tetragonal Cs2HBr (P4/mmm); derived from G0W0 with the Bethe-Salpeter equation (from r2SCAN); calculated mismatch between the optical gap and 4.4 eV 0.22 eV